First-principles data

Task: estimate the HSEsol result for In5AlNi2Co4 (space group I4/mmm).
Answer: DOS within ~0.4 eV of EF 0.250 states/eV per atom

Q: What does r2SCAN+rVV10 give for MgTe (space group R-3m) (300 K)?
A: The a-axis lattice thermal conductivity is 9.2 W/m·K, the b-axis lattice thermal conductivity is 9.2 W/m·K and the lattice thermal conductivity along [001] is 1.4 W/m·K.

Q: What does r2SCAN meta-GGA give for Au2Cu2Pd3 (space group C2/m)?
A: The R(450 nm) is 55 %, the R(550 nm) is 59 %, the R(633 nm) is 63 % and the R(650 nm) is 64 %.

Q: What does PBE0 give for substitutional aluminum on the zinc site neighboring substitutional lithium on the zinc site in wurtzite ZnO (space group P63mc) (remark: Li_Zn probably holds its hole too weakly here)?
A: The binding energy (Al_Zn^{+} + Li_Zn^{-} → (Al_Zn-Li_Zn)^{0}, positive if bound) is 0.55 eV.

Task: estimate the HSE06 + spin-orbit coupling result for mobile holes (h⁺) in TiLa3As5 (space group P63/mcm).
Answer: thermoelectric power at 900 K and a carrier density of 1e+18 cm⁻³ 24 μV/K, thermoelectric power at 900 K and a carrier density of 1e+19 cm⁻³ 24 μV/K, thermoelectric power at 900 K and a carrier density of 1e+20 cm⁻³ 23 μV/K and thermoelectric power at 900 K and a carrier density of 1e+21 cm⁻³ 18 μV/K

Task: estimate the HSE06 hybrid DFT result for LaKSiSe4 (space group P21).
Answer: calculated Eg 3.1 eV

Q: What does DFT (PBEsol) give for ZnCuLaGe2 (space group I-4m2)?
A: The E_f is -0.5 eV atom⁻¹.

Task: estimate the r2SCAN+U result for FeMn2CaSr3O10 (space group I4mm).
Answer: average volume of strontium atoms by Bader partitioning 15.0 Å3, average volume of calcium atoms by Bader partitioning 12.1 Å3, average volume of manganese atoms by Bader partitioning 6.5 Å3, average volume of iron atoms by Bader partitioning 6.6 Å3 and average volume of oxygen atoms by Bader partitioning 12.2 Å3

Task: estimate the HISS result for CdSrOTe (space group P63mc).
Answer: calculated smallest direct gap 2.414 eV, hole effective mass (harmonic mean over directions) 0.347 mₑ, polycrystalline shear modulus in the Voigt-Reuss-Hill approximation 22.21 GPa, E_Hill 57.70 GPa, c11 84.75 GPa and c12 38.91 GPa

Task: estimate the r2SCAN meta-GGA result for In4Mg7Ba3 (space group C2/m).
Answer: partial DOS of Ba 5d states at EF per eV and Ba atom 0.79, partial DOS of In 5s states at EF per eV and In atom 0.035 and partial DOS of In 5p states at EF per eV and In atom 0.85

Q: What does r2SCAN+rVV10 give for SnAtBr (space group Pnma)?
A: The distance to the convex hull is 0.0 meV per atom, the density is 6.38 g cm⁻³ and the formation energy with SOC is -0.554 eV atom⁻¹.

Task: estimate the r2SCAN meta-GGA result for chalcopyrite SnCdSb2.
Answer: density 5.63 g cm⁻³, energy above the lowest-energy combination of other phases -27 meV per atom, cohesive energy (E_coh) 2.45 eV atom⁻¹ and density of states at the Fermi level 0.00 per eV per atom

Q: What does r2SCAN meta-GGA give for In4Sc3Y2 (space group Pnma)?
A: The density of states at the Fermi energy is 0.70 per eV per atom.

Q: What does rev-vdW-DF2 give for a neutral S-on-Se antisite (site 2 of 3) in TaW3S2Se6 (space group P-6m2) (48-atom cell, from the pure elements) (remark: doubtful: it includes the strain energy of another functional's geometry)?
A: The E_form is -0.7 eV.

Q: What does PET-OMat-S (machine-learned potential) give for AgPt7 (space group Fm-3m)?
A: The polycrystalline shear modulus in the Voigt-Reuss-Hill approximation is 55.54 GPa, the E_Hill is 153.9 GPa, the c11 is 268.6 GPa, the c12 is 201.5 GPa, the c44 is 77.79 GPa and the Poisson's ratio (Hill) is 0.385.

Q: What does r2SCAN+rVV10 give for CrTeSe4 (space group P2/m)?
A: The fractional change in magnetic moment per fractional change in volume is 0.44 and the bulk modulus of elasticity is 25.6 GPa.

Task: estimate the r2SCAN with HSE06 band edges result for Al on Ge's site in K2Ge(IO3)6 (space group R-3).
Answer: acceptor ionization energy (0/−) 0.86 eV and (0/−) acceptor level below the conduction band 3.66 eV

Task: estimate the r2SCAN meta-GGA result for a largely disordered HfTl gate on a-ZrO2, with 4.5 O/nm² at the interface (remark: a learned potential made the glass).
Answer: electrode work function (WF) after interface cleavage 4.308 eV

Q: What does HSE06 hybrid DFT give for ZnCaSeS (space group P3m1)?
A: The calculated Eg is 2.6 eV.

Task: estimate the r2SCAN meta-GGA result for OsScBiO6 (space group P-31c).
Answer: intraband plasma frequency 1.44 eV, vF,rms 1.64 ×10⁵ m/s, product of electrical resistivity ρ and carrier mean free path λ 42.1 ×10⁻¹⁶ Ω m², minimum plasma energy ħω_p 1.42 eV, largest intraband plasma frequency 1.47 eV and ρλ along the most favorable axis 38.6 ×10⁻¹⁶ Ω m²

Task: estimate the r2SCAN meta-GGA result for Mo4W3Nb4 (space group C2/m).
Answer: mean net atomic charge of Nb from Bader analysis 0.57 e, mean net atomic charge of W from Bader analysis -0.49 e and mean net atomic charge of Mo from Bader analysis -0.20 e

Task: estimate the SOGGA11 result for a neutral yttrium vacancy defect (15-fold site) in Y5Sb3 (space group P63/mcm) (32-atom simulation cell).
Answer: DOS within ~0.4 eV of EF 0.829 states/eV per atom

Q: What does r2SCAN meta-GGA give for Chevrel-phase Mo3MgSe4 (space group P-1)?
A: The mean net atomic charge of Mg from Bader analysis is 1.67 e, the mean net atomic charge of Mo from Bader analysis is 0.78 e and the mean net atomic charge of Se from Bader analysis is -1.00 e.

Task: estimate the HSE12s result for AlMo3Nb2 (space group R-3m).
Answer: calculated Eg 0.0 eV